| formula | symmetry | system | method | phonon frequency at which cumulative κ_lat reaches 50% of the total [cm^-1] | phonon frequency at which cumulative κ_lat reaches 90% of the total [cm^-1] |
|---|---|---|---|---|---|
| hafnium tetrafluoride | P4₂/m, no. 84 | at 600 kelvin | DFT (r2SCAN) | 67 | 128 |